First-principles data

At the PBEsol+DMFT level, Pd5V [Cmmm] (-2.4% biaxial strain in the (100) plane, other dimensions held) shows an electronic specific-heat coefficient γ of 27.474 mJ/(mol K²). According to DFT-r2SCAN, Ba3NbO8Sr3 [R-3m] has a vib. entropy (50 K) of 54 J/(mol K), a vib. entropy (100 K) of 150 J/(mol K), a vib. entropy (200 K) of 320 J/(mol K), a vib. entropy (298 K) of 444 J/(mol K), a vib. entropy (600 K) of 688 J/(mol K) and a vib. entropy (1000 K) of 876 J/(mol K). According to DFT-r2SCAN, CFN2Y [P2_1/m] has a Cv(50 K) of 10.5 J/(mol K), a Cv(100 K) of 36.0 J/(mol K), a Cv(200 K) of 71.0 J/(mol K), a Cv(298 K) of 87.5 J/(mol K), a Cv(600 K) of 107.0 J/(mol K) and a Cv(1000 K) of 116.0 J/(mol K). According to DFT-r2SCAN, Cu2FeRh5 [I4/mmm] has a distance to the convex hull of 59 meV atom⁻¹, a cohesive energy per atom of 4.97 eV/atom, a density of states at the Fermi level of 0.93 per eV per atom, a bare Sommerfeld coefficient of 17.60 mJ/(mol K²) and a density ρ of 11.06 g/cm3. According to DFT-r2SCAN, Dy2Fe3Si5 [P4/mnc] has a distance to the convex hull of 1 meV atom⁻¹, a density of states at the Fermi level of 0.28 per eV per atom, a bare Sommerfeld coefficient of 6.6 mJ/(mol K²), a density ρ of 7.24 g/cm3 and a net magnetic moment excluding 4f moments of 0.00 μB per formula unit. At the DFT-r2SCAN level, Co3NiAs4 [Pm] shows a distance to the convex hull of 37 meV atom⁻¹, a cohesive energy per atom of 3.99 eV/atom, a density of states at the Fermi level of 0.37 per eV per atom, a bare Sommerfeld coefficient of 6.96 mJ/(mol K²) and a density ρ of 8.21 g/cm3. At the PET-OMAD-S (machine-learned potential) level, α-quartz GeO2 [P3221] shows a softest optical mode frequency at q = 0 (negative if unstable) of 114.7 cm⁻¹, an orientation-averaged linear thermal expansion coefficient αL(300 K) of 9.544 ppm/K, an α⊥c(300 K) of 11.95 ppm/K, a linear thermal expansion coefficient parallel to the c axis at 300 K of 4.732 ppm/K, a macroscopic Grüneisen parameter at 300 K of 0.455 and an isobaric heat capacity Cp at T = 300 K of 53.76 J/(mol K). Measurements on GeO2 (P3221) find a heat capacity of 52.09 J/(mol K) (trigonal, C8 type, 298 K). Measurements on GeO2 (amorphous) find a linear thermal expansion coefficient of 7.7 10⁻⁶/K (300 to 500 K, glass, below Tg) and a Grüneisen parameter of 0.2 (293 K). Measurements on GeO2 (phase not stated) find a linear thermal expansion coefficient of 6 10⁻⁶/K (in the basal plane, 300 K) and a linear thermal expansion coefficient of 2 10⁻⁶/K (along c, 300 K). According to DFT-r2SCAN, BaMgAu4Ga2 [R-3m] has a distance to the convex hull of 110 meV atom⁻¹, a cohesive energy per atom of 3.38 eV/atom, a density of states at the Fermi level of 0.39 per eV per atom, a bare Sommerfeld coefficient of 7.36 mJ/(mol K²), a density ρ of 10.61 g/cm3 and an E_form (SOC) of -0.490 eV/atom.